As4 B4 In1 N1 (space group R3m), +2.4% biaxial strain in (101̄0), no Poisson relaxation
functional: PBE0
calculated electronic band gap: 1.3 eV

Ir2 Rh1 Y3 Zn3 (space group P6̄2m)
functional: DFT-r2SCAN
unscreened free-electron (Drude) plasma energy: 3.79 eV
smallest principal value of unscreened ħω_p: 3.64 eV
lowest-energy plasmon: 13.96 eV
plasmonic quality factor −ε_1/ε_2 at 633 nm: 0.10
solar absorptivity of the opaque material: 39 %
T_lum (film thickness 10 nm): 21 %

Hf1 Ru2 Ta1 (space group Fm3̄m)
functional: DFT-r2SCAN
magnetization M: 0.1 μB/atom

CsCuO (110) (Cmcm) on a CuAlO₂ (112̄0) (P6₃/mmc) substrate
functional: r2SCAN+rVV10 with HSE06 band edges
VBO (CsCuO − CuAlO₂): 2.33 eV
CBO (CsCuO − CuAlO₂): 1.02 eV

Cs2 Pd1 Se8 (space group I4₁/acd)
functional: PBE0
calculated electronic band gap: 2.9 eV

Pd1 Zn2 Zr2 (space group P4/mbm)
functional: DFT-r2SCAN
Zr 4d PDOS at E_F (states/eV/Zr atom): 1.23
Pd 4d PDOS at E_F (states/eV/Pd atom): 0.21
Zn 3d PDOS at E_F (states/eV/Zn atom): 0.025

Al1 Pd1 Zr1 (space group P6₃/mmc), keeping the ZrNiAl lattice
functional: DFT-PBEsol
D(E) averaged from about 0.2 eV below to about 0.2 eV above E_F: 0.417 states/eV per atom
direction-averaged Drude plasma frequency: 4.690 eV
bare in-plane plasma frequency ω_p,ab: 4.016 eV
ħω_p,c: 5.808 eV
ρ × λ (directional average): 13.29 10⁻¹⁶ Ω m²
resistivity–mean free path product in the basal plane: 17.30 10⁻¹⁶ Ω m²

Al1 Mg14 Si1 (space group Amm2)
functional: DFT-r2SCAN
bulk resistivity times mean free path along the axis where the product is largest: 17.2 ×10⁻¹⁶ Ω m²

Pd12CuB4 (space group Im-3)
functional: DFT-r2SCAN
unscreened free-electron (Drude) plasma energy: 3.64 eV
plasmonic quality factor −ε_1/ε_2 at 633 nm: 0.12
solar absorptivity of the opaque material: 42 %
T_lum (film thickness 10 nm): 25 %
average interband contribution to Im(ε) in the 800–2500 nm range: 30

O7 Ti2 W1 (space group C2/m)
functional: DFT-r2SCAN
ρ_calc: 5.15 g cm⁻³
energy relative to competing phases: 84 meV atom⁻¹
cohesive energy: 6.56 eV per atom

B1 La1 Mn2 Si2 (space group P4/mmm)
functional: DFT-r2SCAN
average Bader volume per La atom: 20.4 Å³
average Bader volume per Mn atom: 11.4 Å³
average Bader volume per Si atom: 19.8 Å³
average Bader volume per B atom: 11.2 Å³

amorphous silicon potassium magnesium oxide (K/(Si+K+Mg) = 0.23, Mg/(Si+K+Mg) = 0.22)
functional: r2SCAN+rVV10
remark: a learned potential made the glass
density d: 2.44 g cm⁻³

Mg1 O2 Zn1 (space group P3m1), superlattice with a 4 + 4 repeat
functional: rigid-ion Morse (force field)
volume: 12 A^3/atom

O13 Pb4 Sb2 Ti2 (space group Imm2)
functional: DFT-HSE06
calculated electronic band gap: 2.3 eV

kutnohorite CaMn(CO₃)₂, T/K = 600
functional: r2SCAN+U
third-order anharmonic force in classically sampled thermal configurations as a percent of the harmonic force: 18
percent of heat-carrying phonon scattering due to four-phonon processes: 30
off-diagonal contribution to lattice thermal conductivity in percent: 26

MgCdZnO3 (space group P-3m1), -1% uniaxial strain along [0001]
functional: r2SCAN-L
strain energy E_s: 0.744 meV atom⁻¹
σ_uniaxial (tensile > 0): -2.322 GPa

Sr2PdCu3As4 (space group P-4m2)
functional: DFT-r2SCAN
bulk resistivity times mean free path along the axis where the product is largest: 30.4 ×10⁻¹⁶ Ω m²

Ag1 B1 O2 (space group Cc)
functional: r2SCAN + spin-orbit coupling
valence-band spin splitting Δ_v: 5 meV
VB spin-splitting coefficient α: 0.06 eV Å
conduction-band spin splitting Δ_c: 0.00 meV

As1 Ba5 Sn2 (space group I4/mcm)
functional: DFT-r2SCAN
volume: 41 A^3/atom

Al2 Pd7 Si2 (space group Imm2)
functional: DFT-r2SCAN
absorption cross section per unit volume of a small sphere in water from 400 to 700 nm: 17 μm²/μm³
absorption cross section per unit volume of a small sphere in water from 700 to 1350 nm: 5.5 μm²/μm³

Co2 Ge1 La4 Si3 (space group Cm)
functional: DFT-r2SCAN
formation energy per atom: -0.6 eV per atom

MgZr2Co3 (space group P4/mmm)
functional: DFT-r2SCAN
B_0: 104 GPa

Na2Li2CoTeO6 (space group C2)
functional: r2SCAN+U
volume: 10 A^3/atom

Br4 F1 Rb5 (space group I4)
functional: r2SCAN+rVV10
volume: 36 A^3/atom